Simulation summary

Q: What does Meep, on r2SCAN with the gap of HSE06 give for LiNbO2 (P6_3/mmc) (gap: HSE06, wavelength: 288, period: 79, width: 24, height: 118)?
A: The wire-grid polarizer extinction ratio at 288 nm is 26.4 dB and the transmission of the wire grid at 288 nm is 66 %.